Computed values

BeCd₂STe₂ in Cm was studied in r²SCAN, where its lowest optical phonon at the zone centre (negative if imaginary) equals 46.14 cm⁻¹, its mean linear thermal expansion coefficient at 300 K equals 7.105 10⁻⁶/K, its mean Grüneisen parameter at 300 K equals 0.791, its heat capacity at constant pressure at 300 K equals 137.94 J/(mol K) and its entropy at 298.15 K equals 222.54 J/(mol K).
Mg3Pd2Au2 in C2/m was studied in r²SCAN, where its energy above hull equals 64 meV/atom, its cohesive energy equals 3.46 eV/atom, its states at Fermi level equals 0.30 per eV per atom, its unenhanced Sommerfeld coefficient equals 5.04 mJ/(mol K²), its density equals 9.75 g/cm³ and its formation energy with spin-orbit coupling equals -0.577 eV/atom.
Within r²SCAN, Au₂KO₄ in I4₁/a is found to have an energy above hull of 0.0 meV/atom, a cohesive energy of 3.30 eV/atom, a states at Fermi level of 0.32 per eV per atom, an unenhanced Sommerfeld coefficient of 5.32 mJ/(mol K²), a density of 7.68 g/cm³ and a formation energy with spin-orbit coupling of -0.612 eV/atom.
Within r2SCAN+rVV10, NbTe₃ in P2₁/m is found to have an energy above hull of 57 meV/atom, a cohesive energy of 3.96 eV/atom, a states at Fermi level of 0.35 per eV per atom, an unenhanced Sommerfeld coefficient of 3.32 mJ/(mol K²), a density of 7.22 g/cm³ and a formation energy with spin-orbit coupling of -0.385 eV/atom.
AuIr₃Zn₄ in I4/mmm was studied in r²SCAN, where its energy above hull equals 29 meV/atom, its cohesive energy equals 4.05 eV/atom, its states at Fermi level equals 0.35 per eV per atom, its unenhanced Sommerfeld coefficient equals 6.56 mJ/(mol K²), its density equals 15.43 g/cm³ and its formation energy with spin-orbit coupling equals -0.204 eV/atom.
Within r²SCAN, Ba₃In₃Zn₂ in Cmcm is found to have an energy above hull of 42 meV/atom, a cohesive energy of 2.48 eV/atom, a states at Fermi level of 0.54 per eV per atom, an unenhanced Sommerfeld coefficient of 10.24 mJ/(mol K²) and a density of 5.65 g/cm³.
Within r²SCAN, Nb₅Se₈ in P6₃/mmc is found to have an energy above hull of 0.0 meV/atom, a cohesive energy of 5.07 eV/atom, a states at Fermi level of 0.34 per eV per atom, an unenhanced Sommerfeld coefficient of 10.4 mJ/(mol K²) and a density of 6.53 g/cm³.
Within r²SCAN, CaCoGa3 in Pnma is found to have an energy above hull of 75 meV/atom, a cohesive energy of 3.43 eV/atom, a states at Fermi level of 0.53 per eV per atom, an unenhanced Sommerfeld coefficient of 6.20 mJ/(mol K²) and a density of 5.82 g/cm³.
RuTa₄ in I4/m was studied in r²SCAN, where its energy above hull equals 8 meV/atom, its cohesive energy equals 7.88 eV/atom, its states at Fermi level equals 0.57 per eV per atom, its unenhanced Sommerfeld coefficient equals 6.70 mJ/(mol K²), its density equals 16.1 g/cm³ and its formation energy with spin-orbit coupling equals -0.263 eV/atom.
ordered Na₀.₅Li₀.₅AgCl₃ in C2/c was studied in r2SCAN+rVV10, where its energy above hull equals 75 meV/atom, its cohesive energy equals 2.82 eV/atom, its states at Fermi level equals 0.14 per eV per atom, its unenhanced Sommerfeld coefficient equals 1.65 mJ/(mol K²) and its density equals 3.20 g/cm³.
Within PBEsol+DMFT, Co₅P₂Y₂ in P4/mmm is found to have an electronic heat capacity coefficient γ of 24.705 mJ/(mol K²).
Ba4Sn2O in P21/m was studied in r²SCAN, where its energy above hull equals 90 meV/atom, its cohesive energy equals 3.81 eV/atom, its states at Fermi level equals 0.13 per eV per atom, its unenhanced Sommerfeld coefficient equals 2.10 mJ/(mol K²), its density equals 4.83 g/cm³ and its formation energy with spin-orbit coupling equals -1.314 eV/atom.